Q: What does r2SCAN+rVV10 shifted to the HSE06 gap give for RaAg2SnS4 (I222)?
A: The calculated absorption onset relative to the band gap is 1.45 eV, the direct absorption edge (α = 10 μm⁻¹) is 3.31 eV, the optical absorption coefficient for vertical transitions at a wavelength of 589 nm is 0.086 per μm and the ideal solar cell efficiency for a 0.5 μm thick absorber with direct absorption only is 4.6 %.

Task: estimate the r2SCAN shifted to the HSE06 gap result for Na3Sc2InSe6 (C2/m).
Answer: calculated absorption onset relative to the band gap 0.37 eV, direct absorption edge (α = 10 μm⁻¹) 2.61 eV, optical absorption coefficient for vertical transitions at a wavelength of 589 nm 0.00 per μm and ideal solar cell efficiency for a 0.5 μm thick absorber with direct absorption only 11.9 %

Q: What does r2SCAN+rVV10 shifted to the HSE06 gap give for Sr2ZnSb2 (Ibam)?
A: The calculated absorption onset relative to the band gap is 0.71 eV, the direct absorption edge (α = 10 μm⁻¹) is 2.05 eV, the optical absorption coefficient for vertical transitions at a wavelength of 589 nm is 12 per μm and the ideal solar cell efficiency for a 0.5 μm thick absorber with direct absorption only is 6.6 %.

Task: estimate the r2SCAN+rVV10 shifted to the HSE06 gap result for Ac2 S6 Tl2 U1 (C2/m, No. 12).
Answer: calculated absorption onset relative to the band gap 0.14 eV, direct absorption edge (α = 10 μm⁻¹) 4.34 eV, optical absorption coefficient for vertical transitions at a wavelength of 589 nm 0.00 per μm and ideal solar cell efficiency for a 0.5 μm thick absorber with direct absorption only 3.9 %

Task: estimate the r2SCAN shifted to the HSE06 gap result for KCu3S2 (C2/m).
Answer: calculated absorption onset relative to the band gap 0.17 eV, direct absorption edge (α = 10 μm⁻¹) 2.86 eV, optical absorption coefficient for vertical transitions at a wavelength of 589 nm 3.2 per μm and ideal solar cell efficiency for a 0.5 μm thick absorber with direct absorption only 24.8 %

Task: estimate the r2SCAN shifted to the HSE06 gap result for Ge2 La6 S14 V1 (P3, No. 143).
Answer: calculated absorption onset relative to the band gap 0.22 eV, direct absorption edge (α = 10 μm⁻¹) 4.06 eV, optical absorption coefficient for vertical transitions at a wavelength of 589 nm 0.00 per μm and ideal solar cell efficiency for a 0.5 μm thick absorber with direct absorption only 11.6 %

Task: estimate the r2SCAN+rVV10 shifted to the HSE06 gap result for As2 Ba1 Ge1 (I-42d, No. 122).
Answer: calculated absorption onset relative to the band gap 0.85 eV, direct absorption edge (α = 10 μm⁻¹) 2.03 eV, optical absorption coefficient for vertical transitions at a wavelength of 589 nm 12 per μm and ideal solar cell efficiency for a 0.5 μm thick absorber with direct absorption only 8.2 %

Q: What does r2SCAN shifted to the HSE06 gap give for Cu1 La1 S2 (P2_1/c, No. 14)?
A: The calculated absorption onset relative to the band gap is 0.08 eV, the direct absorption edge (α = 10 μm⁻¹) is 2.80 eV, the optical absorption coefficient for vertical transitions at a wavelength of 589 nm is 0.00 per μm and the ideal solar cell efficiency for a 0.5 μm thick absorber with direct absorption only is 16.3 %.